formula  symmetry  theory  result
AgAuSe  Fddd  r2SCAN+rVV10  unit cell volume 1079 Å³; number of formula units Z 16
CdCl2  R-3m  r2SCAN+D4  unit cell volume (hexagonal axes, 9 atoms) 224.0 Å³